Calculated properties

HfV2CN2 (space group I4mm, #107) was studied in r²SCAN, where its resistivity times mean free path, ρλ (along c) equals 144.5 10⁻¹⁶ Ω m². rubidium niobium chloride (RbNbCl6) (space group C2/c, #15) was studied in r2SCAN+rVV10, where its electrons per atom (filled shells, Rb 4p) equals 6.0, its band centre from the valence band top (filled shells, Rb 4p) equals -8.52 eV, its electrons per atom (filled shells, Nb 4d) equals 3.4, its electrons per atom (filled shells, Cl 3p) equals 5.4 and its band centre from the valence band top (filled shells, Cl 3p) equals -1.49 eV. chromium tantalum sulfide (Cr2TaS6) (space group C2/m, #12) was studied in r2SCAN+rVV10, where its volume equals 19.1 Å³ per atom. Within r2SCAN with spin–orbit coupling, hole carriers in rubidium cadmium oxide (Rb2CdO2) (space group Pbcn, #60) (remark: The holes are so heavy that they may hop rather than move in bands, which the calculation assumes) is found to have a highest power factor over relaxation time (300 K) of 10 ×10¹⁰ W/(m K² s), a highest power factor over relaxation time (600 K) of 14 ×10¹⁰ W/(m K² s) and a highest power factor over relaxation time (900 K) of 16 ×10¹⁰ W/(m K² s). intermetallic EuMgPb2 (space group P4/mmm, #123) was studied in r²SCAN, where its plasma frequency equals 4.61 eV, its rms Fermi velocity equals 6.86 ×10⁵ m/s, its resistivity times mean free path equals 16.8 ×10⁻¹⁶ Ω m², its lowest plasma frequency equals 4.53 eV, its highest plasma frequency equals 4.76 eV and its resistivity times mean free path along best axis equals 15.4 ×10⁻¹⁶ Ω m². C7H14CdN2O11P2 (space group P-1, #2) was studied in r2SCAN+rVV10 shifted to the HSE06 gap, where its onset of direct absorption at 1 per μm equals 3.76 eV, its theoretical onset above band gap equals 0.01 eV, its onset of direct absorption at 10 per μm equals 3.81 eV, its direct absorption at 589 nm equals 0.00 per μm and its efficiency of an ideal solar cell 0.5 μm thick by direct absorption equals 0.4 %. intermetallic Sr3Ir (space group Cmcm, #63) was studied in r2SCAN+rVV10, where its plasma frequency equals 2.60 eV, its rms Fermi velocity equals 3.88 ×10⁵ m/s, its resistivity times mean free path equals 29.5 ×10⁻¹⁶ Ω m², its lowest plasma frequency equals 2.11 eV, its highest plasma frequency equals 3.03 eV and its resistivity times mean free path along best axis equals 21.9 ×10⁻¹⁶ Ω m². Hg2MnTa2Se6 (space group C2/m) was studied in r2SCAN+rVV10, where its field gradient Vzz (Mn) equals 0.20 ×10²¹ V/m², its quadrupole coupling size (Mn) equals 1.64 MHz, its highest NQR line (Mn) equals 0.470 MHz, its field gradient Vzz (Ta) equals -12.0 ×10²¹ V/m² and its field gradient's asymmetry (Ta) equals 0.10.